First-principles data

Compound; Symmetry; System; Functional; Result; experimental value
YCo4B; P6/mmm; -; DFT (r2SCAN); net magnetization 0.8 μ_B/atom; saturation moment per atom = 0.443 μB
pyrite-type FeSe2; -; -; DFT (LDA); "G 120 GPa; Young's modulus E 287 GPa"; -
Ca5Sn3H; I4/mcm; -; DFT (r2SCAN); incompressibility 40 GPa; -
Ga3AsSe3; Cm; for T = 600 K; r2SCAN+rVV10; "force from third-order IFCs as % of that from second-order IFCs at classical thermal displacements 24; four-phonon percentage of the total scattering rate of heat-carrying phonons 25; percentage of lattice thermal conductivity from wave-like tunnelling 3"; -
Li3V2(HPO4)2(PO4)2; P1; -; r2SCAN+U; computed direct gap Eg^dir 0.43 eV; -
La2O3; R-3c; electron transport; r2SCAN with spin–orbit coupling; "max. power factor/τ (Seebeck magnitude ≥ 100 μV/K, T = 300 K) 3.3 ×10¹⁰ W/(m K² s); max. power factor/τ (Seebeck magnitude ≥ 100 μV/K, T = 600 K) 11 ×10¹⁰ W/(m K² s)"; -
Al2BiSb; I-42d; C on Bi's site; r2SCAN+rVV10 with HSE06 band edges; "(1-/0) level relative to the valence band maximum 0.03 eV; (1-/0) level's depth below the conduction band minimum 1.24 eV"; -
LaPd2In3; P6/mmm; -; DFT (r2SCAN); "5s orbital population per In atom (occupied states) 1.0; occupied In 5s band center relative to the Fermi level -6.18 eV; 5p orbital population per In atom (occupied states) 2.2; occupied In 5p band center relative to the Fermi level -3.00 eV"; -